At the r2SCAN level, cubic Ca₃La₂Ge₃O₁₂ (Ia3̄d) shows a volume of the unit cell of 2256 Å³ and a number of formula units Z of 8.

At the r²SCAN+U+rVV10 level, orthorhombic potassium vanadium oxide K₂VO₃ (Cmcm) shows a volume of the unit cell of 363.4 Å³ and a number of formula units Z of 4.

According to r2SCAN, Zr10AuBi6 (P-31m) has a volume of the unit cell of 395.9 Å³, a number of atoms in the cell of 17 and a volume per atom of 23.29 Å³.

According to r²SCAN+rVV10, orthorhombic AgBiSeCl₂ (Cmcm) has a volume of the unit cell of 499.6 Å³ and a number of atoms in the cell of 20.

According to PBEsol, bcc Rb has a volume of the unit cell of 172.8 Å³ and a number of atoms in the cell of 2.

According to PBEsol, trigonal Cd₆SeTe₅ (P3̄m1) has a volume of the unit cell of 315.1 Å³, a number of atoms in the cell of 12 and a volume per atom of 26.26 Å³.

According to PBE, rhombohedral Au₃NbSe₃S (R3m) has a volume of the unit cell (hexagonal axes) of 674.9 Å³ and a number of atoms in the cell of 24.

At the LDA level, tetragonal rubidium magnesium iodide Rb₂MgI₄ (I4/mmm) shows a volume of the unit cell of 577.0 Å³ and a number of formula units Z of 2.

At the LDA level, BaZrP2O8 (P-3m1) shows a volume of the unit cell (12 atoms) of 173.3 Å³.

According to PBE0, cubic magnesium titanium tin fluoride MgTi₈Sn₇F₄₈ (Fm3̄m) has a volume of the unit cell of 4820 Å³ and a number of atoms in the cell of 256.

According to PET-OMat-S (machine-learned potential), tetragonal Cd₇Sn intermetallic (P4/mmm) has a volume of the unit cell (8 atoms) of 190.2 Å³ and a volume per atom of 23.78 Å³.

At the PET-OMat-S (machine-learned potential) level, NaLi2CuS2 (P-6m2) shows a volume of the unit cell (6 atoms) of 94.23 Å³ and a volume per atom of 15.70 Å³.